First-principles data

[DFT (r2SCAN)] Al4Co2Mn in R-3m, #166: spin polarization P of the electric current (P < 0 for minority spin) = 0.00 %, ωp,min over all directions = 1.30 eV, intraband plasma frequency maximised over crystal directions = 4.98 eV, ρλ figure of merit = 15.5 10⁻¹⁶ Ω m², ρ0λ along the optimal transport axis = 10.8 10⁻¹⁶ Ω m², resistivity scaling figure of merit ρ0 × λ (worst axis) = 140.8 10⁻¹⁶ Ω m²
[r²SCAN+rVV10] NSn2Th in Cmcm, #63: spin polarization P of the electric current (P < 0 for minority spin) = 0.00 %, rms Fermi velocity = 7.28 10⁵ m/s, ωp,min over all directions = 1.35 eV, ρλ figure of merit = 18.2 10⁻¹⁶ Ω m², ρ0λ along the optimal transport axis = 12.1 10⁻¹⁶ Ω m², resistivity scaling figure of merit ρ0 × λ (worst axis) = 123.5 10⁻¹⁶ Ω m²
[DFT (r2SCAN)] In3RuY4 in P4/mmm, #123: spin polarization P of the electric current (P < 0 for minority spin) = -14 %, ωp,min over all directions = 3.48 eV, intraband plasma frequency maximised over crystal directions = 3.61 eV, ρλ figure of merit = 22.8 10⁻¹⁶ Ω m², ρ0λ along the optimal transport axis = 19.7 10⁻¹⁶ Ω m², resistivity scaling figure of merit ρ0 × λ (worst axis) = 24.8 10⁻¹⁶ Ω m²
[DFT (r2SCAN)] Ca3Pd in Pnma, #62: spin polarization P of the electric current (P < 0 for minority spin) = 0.00 %, ωp,min over all directions = 2.34 eV, intraband plasma frequency maximised over crystal directions = 2.85 eV, ρλ figure of merit = 28.6 10⁻¹⁶ Ω m², ρ0λ along the optimal transport axis = 25.0 10⁻¹⁶ Ω m², resistivity scaling figure of merit ρ0 × λ (worst axis) = 35.2 10⁻¹⁶ Ω m²